[r2SCAN] MnVO4 [Imma]: conventional cell volume (Z = 4) = 247.9 Å³
[HSE06] cubic In2Ni6N [#225]: unit-cell volume (36 atoms) = 428.2 Å³